Simulation summary

* NiV2O4(SO3)2 (P-1), gap: own, wavelength: 564, thickness: 200: r2SCAN+U with independent particles and r2SCAN+U's gap spread of the onset of absorption between polarisations 0.43 eV, absorption coefficient at 564 nm 9.02 per μm, limiting solar efficiency of a film 200 nm thick 22.5 %, electronic permittivity by independent particles 5.61
* Mg₂Zn₅Al₂(Br₂Cl)₂(OH)₁₄F₄ (P1̄): r2SCAN+rVV10 with independent particles and HSE06's gap spread of the onset of absorption between polarisations 3.44 eV, electronic permittivity by independent particles 3.13, limiting solar efficiency of a film 500 nm thick 1.5 %